Calculated properties

- LiGaBr4 [P21/c], electrons: HSE06 with spin–orbit coupling maximum power factor per unit relaxation time (PF/τ) at room temperature 2.9 ×10¹⁰ W/(m K² s), maximum power factor per unit relaxation time (PF/τ) at 600 K 6.9 ×10¹⁰ W/(m K² s), maximum power factor per unit relaxation time (PF/τ) at 900 K 11 ×10¹⁰ W/(m K² s)
- CaSn4Te5 [I4/mmm], electrons: HSE06 with spin–orbit coupling (PF/τ)_max (300 K, abs(S) ≥ 100 μV/K) 5.7 ×10¹⁰ W/(m K² s), (PF/τ)_max (600 K, abs(S) ≥ 100 μV/K) 45 ×10¹⁰ W/(m K² s)
- molybdenum oxide MoO3 [Pna21], p-type conduction: HSE06 with spin–orbit coupling maximum power factor per unit relaxation time (PF/τ) at room temperature 35 ×10¹⁰ W/(m K² s), maximum power factor per unit relaxation time (PF/τ) at 600 K 58 ×10¹⁰ W/(m K² s), maximum power factor per unit relaxation time (PF/τ) at 900 K 71 ×10¹⁰ W/(m K² s)
- bismuth tungsten oxide Bi2WO6 [P42/mnm], n-type conduction: HSE06 with spin–orbit coupling maximum power factor per unit relaxation time (PF/τ) at room temperature 6.6 ×10¹⁰ W/(m K² s), maximum power factor per unit relaxation time (PF/τ) at 600 K 17 ×10¹⁰ W/(m K² s), maximum power factor per unit relaxation time (PF/τ) at 900 K 31 ×10¹⁰ W/(m K² s)
- Ca2MgAl2Si3O12 [P1], holes: HSE06 with spin–orbit coupling (remark: The holes are so heavy that they may hop rather than move in bands, which the calculation assumes) maximum power factor per unit relaxation time (PF/τ) at room temperature 9.6 ×10¹⁰ W/(m K² s), maximum power factor per unit relaxation time (PF/τ) at 600 K 9.9 ×10¹⁰ W/(m K² s), maximum power factor per unit relaxation time (PF/τ) at 900 K 10 ×10¹⁰ W/(m K² s)
- SiSeS [C2/m], electrons: HSE06 with spin–orbit coupling maximum power factor per unit relaxation time (PF/τ) at room temperature 6.9 ×10¹⁰ W/(m K² s), maximum power factor per unit relaxation time (PF/τ) at 600 K 18 ×10¹⁰ W/(m K² s), maximum power factor per unit relaxation time (PF/τ) at 900 K 33 ×10¹⁰ W/(m K² s)
- samarium gallium carbide Sm3GaC [Pm-3m], p-type conduction: r²SCAN with spin–orbit coupling (remark: The undoped crystal's own electrons and holes change the coefficient by 10 μV/K or more up to 10²⁰ per cm³ at 300 K, up to 10²¹ at 600 K and up to 10²¹ at 900 K, and the second set's often at heavier doping and lower temperature too. Those values hang on the overlap, and on giving electrons and holes the same relaxation time. r2SCAN can close a real gap) maximum power factor per unit relaxation time (PF/τ) at room temperature 15 ×10¹⁰ W/(m K² s), maximum power factor per unit relaxation time (PF/τ) at 600 K 35 ×10¹⁰ W/(m K² s), maximum power factor per unit relaxation time (PF/τ) at 900 K 37 ×10¹⁰ W/(m K² s)
- C12H24CaCl2N6O7 [C2], electrons: HSE06 with spin–orbit coupling maximum power factor per unit relaxation time (PF/τ) at room temperature 13 ×10¹⁰ W/(m K² s), maximum power factor per unit relaxation time (PF/τ) at 600 K 14 ×10¹⁰ W/(m K² s), maximum power factor per unit relaxation time (PF/τ) at 900 K 14 ×10¹⁰ W/(m K² s)
- ordered Ba1.5Sr0.5Ge [Ibam], p-type conduction: HSE06 with spin–orbit coupling maximum power factor per unit relaxation time (PF/τ) at room temperature 6.3 ×10¹⁰ W/(m K² s), maximum power factor per unit relaxation time (PF/τ) at 600 K 17 ×10¹⁰ W/(m K² s), maximum power factor per unit relaxation time (PF/τ) at 900 K 26 ×10¹⁰ W/(m K² s)
- (NH4)2SrFe(CN)6 [P21/c], electrons: HSE06 with spin–orbit coupling (remark: The electrons are so heavy that they may hop rather than move in bands, which the calculation assumes) maximum power factor per unit relaxation time (PF/τ) at room temperature 6.7 ×10¹⁰ W/(m K² s), maximum power factor per unit relaxation time (PF/τ) at 600 K 7.8 ×10¹⁰ W/(m K² s), maximum power factor per unit relaxation time (PF/τ) at 900 K 8.7 ×10¹⁰ W/(m K² s)
- HgGa4As4Se [R3m], holes: HSE06 with spin–orbit coupling (PF/τ)_max (300 K, abs(S) ≥ 100 μV/K) 3.2 ×10¹⁰ W/(m K² s)
- PNF2 [Cmc21], n-type conduction: HSE06 with spin–orbit coupling (PF/τ)_max (300 K, abs(S) ≥ 100 μV/K) 3.4 ×10¹⁰ W/(m K² s)
- NaBrO3 [P213], p-type conduction: r²SCAN with spin–orbit coupling (remark: The holes are so heavy that they may hop rather than move in bands, which the calculation assumes) maximum power factor per unit relaxation time (PF/τ) at room temperature 15 ×10¹⁰ W/(m K² s), maximum power factor per unit relaxation time (PF/τ) at 600 K 12 ×10¹⁰ W/(m K² s), maximum power factor per unit relaxation time (PF/τ) at 900 K 9.6 ×10¹⁰ W/(m K² s)
- α-Cu2BaS2, n-type conduction: HSE06 with spin–orbit coupling maximum power factor per unit relaxation time (PF/τ) at room temperature 8.5 ×10¹⁰ W/(m K² s), maximum power factor per unit relaxation time (PF/τ) at 600 K 22 ×10¹⁰ W/(m K² s), maximum power factor per unit relaxation time (PF/τ) at 900 K 35 ×10¹⁰ W/(m K² s)
- scandium tantalum oxide ScTaO4 [C2/c], n-type conduction: r²SCAN with spin–orbit coupling maximum power factor per unit relaxation time (PF/τ) at room temperature 13 ×10¹⁰ W/(m K² s), maximum power factor per unit relaxation time (PF/τ) at 600 K 35 ×10¹⁰ W/(m K² s), maximum power factor per unit relaxation time (PF/τ) at 900 K 47 ×10¹⁰ W/(m K² s)
- Ba2Ca2BiAsO [I4mm], holes: HSE06 with spin–orbit coupling maximum power factor per unit relaxation time (PF/τ) at room temperature 4.6 ×10¹⁰ W/(m K² s), maximum power factor per unit relaxation time (PF/τ) at 600 K 9.7 ×10¹⁰ W/(m K² s), maximum power factor per unit relaxation time (PF/τ) at 900 K 14 ×10¹⁰ W/(m K² s)
- Zr2Pd2AlSb [I-42d], electrons: r²SCAN with spin–orbit coupling (remark: The undoped crystal's own electrons and holes change the coefficient by 10 μV/K or more up to 10¹⁸ per cm³ at 600 K and up to 10¹⁹ at 900 K, and the second set's often at heavier doping and lower temperature too. Those values hang on the gap, and on giving electrons and holes the same relaxation time. HSE06 gives these bands a gap of 0.79 eV) maximum power factor per unit relaxation time (PF/τ) at room temperature 13 ×10¹⁰ W/(m K² s), maximum power factor per unit relaxation time (PF/τ) at 600 K 33 ×10¹⁰ W/(m K² s), maximum power factor per unit relaxation time (PF/τ) at 900 K 54 ×10¹⁰ W/(m K² s)
- bowieite (Rh2S3), p-type conduction: HSE06 with spin–orbit coupling maximum power factor per unit relaxation time (PF/τ) at room temperature 7.3 ×10¹⁰ W/(m K² s), maximum power factor per unit relaxation time (PF/τ) at 600 K 24 ×10¹⁰ W/(m K² s), maximum power factor per unit relaxation time (PF/τ) at 900 K 43 ×10¹⁰ W/(m K² s)
- BaYSe2F [P4/mmm], electrons: HSE06 with spin–orbit coupling (PF/τ)_max (600 K, abs(S) ≥ 100 μV/K) 9.9 ×10¹⁰ W/(m K² s), (PF/τ)_max (900 K, abs(S) ≥ 100 μV/K) 22 ×10¹⁰ W/(m K² s)
- AsTeSe3 [P21/m], electrons: r²SCAN with spin–orbit coupling (remark: The undoped crystal's own electrons and holes change the coefficient by 10 μV/K or more up to 10²¹ per cm³ at 300 K, up to 10²¹ at 600 K and up to 10²¹ at 900 K, and the second set's often at heavier doping and lower temperature too. Those values, of which some even have their sign reversed, hang on the overlap, and on giving electrons and holes the same relaxation time. r2SCAN can close a real gap. HSE06 gives these bands no gap) maximum power factor per unit relaxation time (PF/τ) at room temperature 0.0027 ×10¹⁰ W/(m K² s)
- potassium gallium hydride KGaH4 [Pnma], p-type conduction: HSE06 with spin–orbit coupling maximum power factor per unit relaxation time (PF/τ) at room temperature 17 ×10¹⁰ W/(m K² s), maximum power factor per unit relaxation time (PF/τ) at 600 K 33 ×10¹⁰ W/(m K² s), maximum power factor per unit relaxation time (PF/τ) at 900 K 40 ×10¹⁰ W/(m K² s)
- zinc beryllium telluride ZnBeTe2 [I-42d], n-type conduction: r²SCAN with spin–orbit coupling maximum power factor per unit relaxation time (PF/τ) at room temperature 16 ×10¹⁰ W/(m K² s), maximum power factor per unit relaxation time (PF/τ) at 600 K 57 ×10¹⁰ W/(m K² s), maximum power factor per unit relaxation time (PF/τ) at 900 K 110 ×10¹⁰ W/(m K² s)
- LiBaAlF6 [P21/c], holes: r²SCAN with spin–orbit coupling (remark: The holes are so heavy that they may hop rather than move in bands, which the calculation assumes) maximum power factor per unit relaxation time (PF/τ) at room temperature 3.3 ×10¹⁰ W/(m K² s), maximum power factor per unit relaxation time (PF/τ) at 600 K 3.6 ×10¹⁰ W/(m K² s), maximum power factor per unit relaxation time (PF/τ) at 900 K 3.7 ×10¹⁰ W/(m K² s)
- calcium carbide CaC2 [I4/mmm], n-type conduction: HSE06 with spin–orbit coupling maximum power factor per unit relaxation time (PF/τ) at room temperature 7.2 ×10¹⁰ W/(m K² s), maximum power factor per unit relaxation time (PF/τ) at 600 K 20 ×10¹⁰ W/(m K² s), maximum power factor per unit relaxation time (PF/τ) at 900 K 37 ×10¹⁰ W/(m K² s)